Computed values

HSE06 run on Cs2AcScSe4 in P2/m, monoclinic finished: theoretical smallest direct gap = 2.50 eV, theoretical band gap including spin-orbit coupling = 2.36 eV, theoretical minimum direct band gap with spin-orbit coupling = 2.36 eV
r2SCAN run on Ac2(CN2)S2 in C2/m, at 600 K finished: median mean free path of heat-carrying phonons = 24 nm, median speed of heat-carrying phonons = 2.1 km/s, thermal-conductivity-weighted median phonon lifetime = 11 ps